[r2SCAN] AgNpO₂(SeO₃) (space group No. 2), 237Np Mössbauer spectrum: mean isomer shift against NpAl2 = -24 mm/s